C20H30N2O6P2 (P-1)
functional: r²SCAN+rVV10 shifted to the HSE06 gap
refractive index in the long-wavelength limit: 1.67
ion-clamped dielectric constant: 2.79
refractive index at a wavelength of 589 nm: 1.70
long-wavelength birefringence: 0.232
birefringence at 589 nm: 0.274
Abbe number Vd: 26